With rev-vdW-DF2, we obtain for ReTiTe4 in P-6m2, #187 a unit cell volume of 157.7 Å³ and a number of formula units Z of 1.
With PET-MAD-S 1.6 (machine-learned potential), we obtain for ZrTiNb2Si2 in P4mm a unit cell volume of 104.6 Å³, a number of atoms in the cell of 6 and a volume per atom of 17.43 Å³.
With r²SCANh, we obtain for Mg7Cd3Zn2As8 in Pmm2 a unit cell volume of 942.8 Å³ and a number of atoms in the cell of 40.
Calculations on Ga2ZnSr5 in I4/mcm, #140 with r2SCAN yield a unit cell volume of 1147 Å³ and a number of atoms in the cell of 32.
Calculations on Ce2GeBr2 in P-3m1, #164 with rev-vdW-DF2 yield a unit cell volume of 154.0 Å³ and a number of atoms in the cell of 5.
Calculations on Ga13C2 in R-3m with PET-OMat-S (machine-learned potential) yield a unit cell volume (hexagonal axes) of 922.4 Å³ and a number of formula units Z of 3.
Calculations on Th3Au4Si4 in Immm with r2SCAN yield a unit cell volume (Z = 2) of 456.9 Å³.
With r2SCAN, we obtain for CaYPd4Au2 in P4/mmm a unit cell volume (8 atoms) of 141.4 Å³.
With PBE, we obtain for ZnLiPS4 in I-4, #82 a unit cell volume (14 atoms) of 307.6 Å³.
Calculations on Y4O4TeSe in Cmmm with MACE-MPA-0 (machine-learned potential) yield a unit cell volume (20 atoms) of 372.1 Å³.
Calculations on ZrCe2O6 in P-3m1, #164 with SevenNet-l3i5 (machine-learned potential) yield a unit cell volume of 115.6 Å³, a number of atoms in the cell of 9 and a volume per atom of 12.84 Å³.
Calculations on MnZrGe2 in Pbam, #55 with r2SCAN yield a unit cell volume of 790.6 Å³ and a number of formula units Z of 12.